## rhombohedral Pb4SnSe3Te2 (#166)
DFT-r2SCAN results
cell volume (hexagonal axes): 932.3 Å³
number of formula units Z: 3

## monoclinic Ba5AcS6 (#12)
r2SCAN+rVV10 results
cell volume (Z = 2): 758.4 Å³
volume per atom: 31.60 Å³

## orthorhombic Y5Fe2Ag2 (#64)
DFT-r2SCAN results
cell volume: 876.6 Å³
number of formula units Z: 4

## monoclinic TlP6Cl (#8)
r2SCAN+rVV10 results
cell volume (32 atoms): 747.2 Å³
volume per atom: 23.35 Å³

## NaCl-type GdN
DFT-r2SCAN results
cell volume: 123.0 Å³
number of formula units Z: 4
volume per atom: 15.38 Å³

## pyrite-type SiO2 (Pa-3)
DFT-r2SCAN results
cell volume: 87.72 Å³
number of atoms in the cell: 12

## tetragonal Sc8Zr2ZnIn (#139)
DFT-r2SCAN results
cell volume (Z = 2): 556.3 Å³

## orthorhombic TiVGaC (#62)
DFT-r2SCAN results
cell volume (Z = 4): 201.4 Å³
volume per atom: 12.59 Å³